DFT results

WRu3Si2 (P21/m) | r2SCAN meta-GGA | unit cell volume (12 atoms): 163.0 Å³ | volume per atom: 13.58 Å³
PrVO4 (I41/amd) | r2SCAN meta-GGA | unit cell volume (Z = 4): 356.4 Å³
cubic Zr₄Ni₃CuPb₄ (P-43m, cubic) | r2SCAN meta-GGA | unit cell volume (12 atoms): 240.6 Å³
orthorhombic HfRe₂BC (Cmcm, orthorhombic) | DFT (PBE) | unit cell volume: 252.4 Å³ | number of atoms in the cell: 20 | volume per atom: 12.62 Å³
rhombohedral ZnS₂O₆F₂ (R-3, rhombohedral) | r2SCAN meta-GGA | unit cell volume (hexagonal axes, Z = 3): 457.7 Å³
monoclinic potassium metathiosilicate (C2/m, monoclinic) | HSE06 hybrid DFT | unit cell volume (Z = 4): 671.0 Å³
hexagonal vanadium diselenide (P-6m2, hexagonal) | HSE06+D3 | unit cell volume (12 atoms): 245.1 Å³
trigonal Ca₆SbP₅ (P31m, trigonal) | r2SCAN meta-GGA | unit cell volume (12 atoms): 308.3 Å³